First-principles data

r²SCAN predicts that HfTi2AuN (P4/mmm, No. 123) has an energy above hull of 16 meV/atom, a cohesive energy of 5.90 eV/atom, a states at Fermi level of 0.45 per eV per atom, an unenhanced Sommerfeld coefficient of 5.35 mJ/(mol K²), a density of 10.76 g/cm³ and a formation energy with spin-orbit coupling of -1.138 eV/atom. r2SCAN+rVV10 gives Sr2Cu (C2/m, No. 12) an energy above hull of 11 meV/atom, a cohesive energy of 2.70 eV/atom, a states at Fermi level of 0.64 per eV per atom, an unenhanced Sommerfeld coefficient of 4.53 mJ/(mol K²) and a density of 3.49 g/cm³. r²SCAN gives Sc2PtZn2 (Cmmm, No. 65) an energy above hull of 93 meV/atom, a cohesive energy of 4.03 eV/atom, a states at Fermi level of 0.51 per eV per atom, an unenhanced Sommerfeld coefficient of 6.00 mJ/(mol K²), a density of 8.08 g/cm³ and a formation energy with spin-orbit coupling of -0.685 eV/atom. r²SCAN gives Y2Zn2Al (Cmmm, No. 65) an energy above hull of 35 meV/atom, a cohesive energy of 3.39 eV/atom, a states at Fermi level of 0.73 per eV per atom, an unenhanced Sommerfeld coefficient of 8.60 mJ/(mol K²) and a density of 5.22 g/cm³. r²SCAN gives Sc2Mn3Si (P63/mmc) an energy above hull of 39 meV/atom, a cohesive energy of 4.11 eV/atom, a states at Fermi level of 0.73 per eV per atom, an unenhanced Sommerfeld coefficient of 10.26 mJ/(mol K²) and a density of 4.86 g/cm³. r²SCAN predicts that EuAl3AmO7 (Cmm2, No. 35) has an energy above hull of 0.0 meV/atom, a cohesive energy of 6.24 eV/atom, a states at Fermi level of 0.80 per eV per atom, an unenhanced Sommerfeld coefficient of 22.8 mJ/(mol K²), a density of 6.14 g/cm³ and a formation energy with spin-orbit coupling of -3.323 eV/atom. r²SCAN predicts that Ti3Mo2Co (P4/mmm) has an energy above hull of 72 meV/atom, a cohesive energy of 5.15 eV/atom, a states at Fermi level of 1.00 per eV per atom, an unenhanced Sommerfeld coefficient of 14.10 mJ/(mol K²) and a density of 7.31 g/cm³. r²SCAN gives YNi2Sb (P63/mmc, No. 194) an energy above hull of 137 meV/atom, a cohesive energy of 4.60 eV/atom, a states at Fermi level of 0.47 per eV per atom, an unenhanced Sommerfeld coefficient of 4.44 mJ/(mol K²), a density of 7.80 g/cm³ and a formation energy with spin-orbit coupling of -0.604 eV/atom. r2SCAN+rVV10 predicts that CoSe (Pmmn, No. 59) has an energy above hull of 101 meV/atom, a cohesive energy of 4.05 eV/atom, a states at Fermi level of 0.43 per eV per atom, an unenhanced Sommerfeld coefficient of 2.04 mJ/(mol K²) and a density of 6.00 g/cm³. In experiments on CoSe (P63/mmc), the cohesive energy is 721 kJ/mol (heats of formation) and the density is 7.65 g/cm³ (288 to 298 K). r²SCAN gives La2Rh3ZnSi4 (P-4m2, No. 115) an energy above hull of 64 meV/atom, a cohesive energy of 5.35 eV/atom, a states at Fermi level of 0.54 per eV per atom, an unenhanced Sommerfeld coefficient of 12.8 mJ/(mol K²) and a density of 7.12 g/cm³. r²SCAN predicts that ordered Ta2.5Nb0.5Sb (P-4m2, No. 115) has an energy above hull of 1 meV/atom, a cohesive energy of 6.61 eV/atom, a states at Fermi level of 0.30 per eV per atom, an unenhanced Sommerfeld coefficient of 2.84 mJ/(mol K²), a density of 14.07 g/cm³ and a formation energy with spin-orbit coupling of -0.202 eV/atom. r²SCAN predicts that VNi15Cu4 (P4/mmm, No. 123) has an energy above hull of 40 meV/atom, a cohesive energy of 4.51 eV/atom, a states at Fermi level of 0.80 per eV per atom, an unenhanced Sommerfeld coefficient of 37.6 mJ/(mol K²) and a density of 9.18 g/cm³. r²SCAN predicts that Cu3Au2 (C2/m, No. 12) has an energy above hull of 18 meV/atom, a cohesive energy of 3.74 eV/atom, a states at Fermi level of 0.27 per eV per atom, an unenhanced Sommerfeld coefficient of 3.20 mJ/(mol K²), a density of 13.83 g/cm³ and a formation energy with spin-orbit coupling of -0.044 eV/atom. r²SCAN gives Ca2RhN2 (I4/mmm, No. 139) an energy above hull of 55 meV/atom, a cohesive energy of 4.56 eV/atom, a states at Fermi level of 0.56 per eV per atom, an unenhanced Sommerfeld coefficient of 6.55 mJ/(mol K²) and a density of 4.43 g/cm³. r²SCAN gives Sr2Ga2Ge (C2/m) an energy above hull of 83 meV/atom, a cohesive energy of 3.22 eV/atom, a states at Fermi level of 0.25 per eV per atom, an unenhanced Sommerfeld coefficient of 2.95 mJ/(mol K²) and a density of 4.75 g/cm³. r²SCAN gives ScRuPdAl (Pmmm) an energy above hull of 35 meV/atom, a cohesive energy of 5.37 eV/atom, a states at Fermi level of 0.18 per eV per atom, an unenhanced Sommerfeld coefficient of 1.72 mJ/(mol K²) and a density of 7.67 g/cm³. r²SCAN predicts that La3CoIn (P1) has an energy above hull of 63 meV/atom, a cohesive energy of 4.06 eV/atom, a states at Fermi level of 0.81 per eV per atom, an unenhanced Sommerfeld coefficient of 9.60 mJ/(mol K²) and a density of 6.79 g/cm³. r²SCAN predicts that Sr3IrCu (Pmmn, No. 59) has an energy above hull of 72 meV/atom, a cohesive energy of 3.40 eV/atom, a states at Fermi level of 0.27 per eV per atom, an unenhanced Sommerfeld coefficient of 3.20 mJ/(mol K²), a density of 5.66 g/cm³ and a formation energy with spin-orbit coupling of -0.100 eV/atom. r2SCAN+rVV10 gives Ag4SnTe5 (I4/m) an energy above hull of 37 meV/atom, a cohesive energy of 2.95 eV/atom, a states at Fermi level of 0.51 per eV per atom, an unenhanced Sommerfeld coefficient of 12.0 mJ/(mol K²), a density of 7.77 g/cm³ and a formation energy with spin-orbit coupling of -0.081 eV/atom. r2SCAN+rVV10 predicts that TbZrSb (I4/mmm, No. 139) (remark: 4f levels left out) has an energy above hull of 0.0 meV/atom, a states at Fermi level of 0.94 per eV per atom, an unenhanced Sommerfeld coefficient of 6.60 mJ/(mol K²), a density of 8.19 g/cm³ and a formation energy with spin-orbit coupling of -0.962 eV/atom. r²SCAN predicts that Ca3Pd5Zn2 (P4/mbm) has an energy above hull of 81 meV/atom, a cohesive energy of 3.61 eV/atom, a states at Fermi level of 0.40 per eV per atom, an unenhanced Sommerfeld coefficient of 9.4 mJ/(mol K²) and a density of 6.87 g/cm³. r²SCAN predicts that La8GaSn2 (C2/m) has an energy above hull of 60 meV/atom, a cohesive energy of 4.21 eV/atom, a states at Fermi level of 1.01 per eV per atom, an unenhanced Sommerfeld coefficient of 26.2 mJ/(mol K²), a density of 6.55 g/cm³ and a formation energy with spin-orbit coupling of -0.499 eV/atom. r²SCAN gives Fe5Si (P4/mmm) an energy above hull of 55 meV/atom, a cohesive energy of 4.77 eV/atom, a states at Fermi level of 0.48 per eV per atom, an unenhanced Sommerfeld coefficient of 6.78 mJ/(mol K²) and a density of 7.37 g/cm³. r²SCAN gives bcc Fe an energy above hull of 0.0 meV/atom, a cohesive energy of 4.67 eV/atom, a states at Fermi level of 0.73 per eV per atom, an unenhanced Sommerfeld coefficient of 1.72 mJ/(mol K²) and a density of 7.87 g/cm³. Measurements on it find a cohesive energy of 4.2 eV per atom (heat of atomization), a Sommerfeld coefficient of 5 mJ/(mol K²) (bcc) and a density of 7.87 g/cm³ (α). r²SCAN predicts that MgZn4Ga4 (I4/mmm) has an energy above hull of 98 meV/atom, a cohesive energy of 2.07 eV/atom, a states at Fermi level of 0.31 per eV per atom, an unenhanced Sommerfeld coefficient of 6.66 mJ/(mol K²) and a density of 6.40 g/cm³. r2SCAN+U predicts that KMn2Ti2O7 (Imm2, No. 44) has an energy above hull of 67 meV/atom, a states at Fermi level of 0.08 per eV per atom, an unenhanced Sommerfeld coefficient of 2.3 mJ/(mol K²) and a density of 3.91 g/cm³. r²SCAN predicts that ZrPt12Sn3 (P4/mmm, No. 123) has an energy above hull of 0.0 meV/atom, a cohesive energy of 5.81 eV/atom, a states at Fermi level of 0.26 per eV per atom, an unenhanced Sommerfeld coefficient of 9.8 mJ/(mol K²), a density of 17.75 g/cm³ and a formation energy with spin-orbit coupling of -0.539 eV/atom. r2SCAN+rVV10 gives TaMo2Te4Se2 (R3m, No. 160) an energy above hull of 1 meV/atom, a cohesive energy of 4.49 eV/atom, a states at Fermi level of 0.24 per eV per atom, an unenhanced Sommerfeld coefficient of 5.13 mJ/(mol K²), a density of 7.85 g/cm³ and a formation energy with spin-orbit coupling of -0.510 eV/atom. r²SCAN gives Nb2VGe2 (P4/mbm, No. 127) an energy above hull of 77 meV/atom, a cohesive energy of 5.49 eV/atom, a states at Fermi level of 0.41 per eV per atom, an unenhanced Sommerfeld coefficient of 4.80 mJ/(mol K²) and a density of 7.93 g/cm³. r²SCAN predicts that Pd4Cu3In (I4/mmm, No. 139) has an energy above hull of 0.0 meV/atom, a cohesive energy of 4.11 eV/atom, a states at Fermi level of 0.26 per eV per atom, an unenhanced Sommerfeld coefficient of 4.96 mJ/(mol K²) and a density of 10.68 g/cm³. r2SCAN+rVV10 gives Ba6AsS2Br3 (C2/m, No. 12) an energy above hull of 0.0 meV/atom, a cohesive energy of 4.36 eV/atom, a states at Fermi level of 0.36 per eV per atom, an unenhanced Sommerfeld coefficient of 10.1 mJ/(mol K²) and a density of 4.77 g/cm³. r²SCAN predicts that Mg3HfZr (P63mc, No. 186) has an energy above hull of 107 meV/atom, a cohesive energy of 3.34 eV/atom, a states at Fermi level of 0.66 per eV per atom, an unenhanced Sommerfeld coefficient of 7.75 mJ/(mol K²), a density of 5.14 g/cm³ and a formation energy with spin-orbit coupling of 0.095 eV/atom.